Calculated properties

r2SCAN+U run on Fe2(O2)F5 [Imma] finished: mean Fe Bader volume = 8.2 Å³, mean O Bader volume = 12.4 Å³, mean F Bader volume = 14.2 Å³
r2SCAN+rVV10 run on BiThNTe2 [P4/nmm] finished: E_hull = 67 meV atom⁻¹, cohesive energy of the solid = 4.86 eV per atom, ρ = 8.20 g/cm^3, E_form (SOC) = -1.091 eV per atom
DFT-r2SCAN run on MgHf3Co4 [R-3m] finished: ħω_p = 3.90 eV, rms Fermi velocity ⟨v_F²⟩^(1/2) = 5.12 ×10⁵ m/s, ρ0λ product = 17.2 ×10⁻¹⁶ Ω m², smallest principal plasma frequency = 3.84 eV, plasma frequency along the direction where it is highest = 3.94 eV, electrical resistivity times electron mean free path (ρ·λ) for transport along the best axis = 17.0 ×10⁻¹⁶ Ω m²
DFT-HSE06 run on Ag4ZnIn2 [C2/m] finished: density of electronic states g(E) within roughly 0.2 eV on either side of the Fermi level = 0.258 states/eV per atom
DFT-r2SCAN run on gadolinium hafnate [C2/m], at T = 300 K finished: ω at 50% κph accumulation (100 nm grains) = 59 cm-1, ω at 90% κph accumulation (100 nm grains) = 261 cm-1
r2SCAN + spin-orbit coupling run on RuGa3 [P42/mnm], holes (remark: The undoped crystal's own electrons and holes change the coefficient by 10 μV/K or more up to 10¹⁸ per cm³ at 600 K and up to 10¹⁹ at 900 K, and the second set's often at heavier doping and lower temperature too. Those values hang on the gap, and on giving electrons and holes the same relaxation time. HSE06 gives these bands a gap of 0.80 eV) finished: peak τ-scaled power factor σS²/τ at room temperature = 9.7 ×10¹⁰ W/(m K² s), peak τ-scaled power factor σS²/τ at 600 K = 28 ×10¹⁰ W/(m K² s), peak τ-scaled power factor σS²/τ at 900 K = 49 ×10¹⁰ W/(m K² s)
r2SCAN+rVV10 run on rhombohedral Al2O3(0001) on rhombohedral RbNdS2(0001) finished: work of separation = 0.46 J m⁻², shortest nearest-neighbour distance across the interface = 2.47 angstrom, interface dipole Δ = 2.88 eV
r2SCAN+rVV10 run on Cmcm TaB(010) on P-3m1 Ge2Sb2Te5(0001) finished: shortest nearest-neighbour distance across the interface = 2.76 angstrom, interface dipole Δ = 0.134 eV
DFT-r2SCAN run on antiperovskite Mn3PdN [Pm-3m] finished: C_abs/V of a small sphere in water (400–700 nm) = 15 μm²/μm³, C_abs/V of a small sphere in water (700–1350 nm) = 6.6 μm²/μm³
DFT-r2SCAN run on Zr5Sn3B [P63/mcm] finished: phonon free energy at 50 K = 34 meV atom⁻¹, phonon free energy at 100 K = 31 meV atom⁻¹, phonon free energy at 200 K = 13 meV atom⁻¹, phonon free energy at 298 K = -15 meV atom⁻¹, phonon free energy at 600 K = -144 meV atom⁻¹, phonon free energy at 1000 K = -375 meV atom⁻¹
r2SCAN with HSE06 band edges run on BaAgScS3 [Pnma], Mg_Sc, growth conditions most conducive to defect formation (remark: further charges may be stable) finished: energy of defect formation with the Fermi level at the gap centre = 0.06 eV
DFT-r2SCAN run on CaRhF6 [P312] finished: incompressibility = 47 GPa
DFT (LDA) run on Sn3Ga [Pm-3m] finished: density of electronic states g(E) within roughly 0.2 eV on either side of the Fermi level = 0.552 states/eV per atom
r2SCAN+U run on CsZnMoF6 [Imma] finished: computed minimum direct band gap = 3.94 eV
DFT-r2SCAN run on double perovskite La2MgIrO6 finished: 5d orbital population per La atom (occupied states) = 1.2, occupied La 5d band center relative to the valence band maximum = -4.25 eV, 4f orbital population per La atom (occupied states) = 0.2, occupied La 4f band center relative to the valence band maximum = -3.16 eV, 5d orbital population per Ir atom (occupied states) = 6.7, occupied Ir 5d band center relative to the valence band maximum = -3.58 eV
DFT-HSE06 run on Pb2ZrF8 [Pnma] finished: high-frequency dielectric constant = 2.96, n = 1.72, optical anisotropy Δn = 0.028, reflectivity below the band gap = 0.070, optical polarizability = 14.4 Å³ per formula unit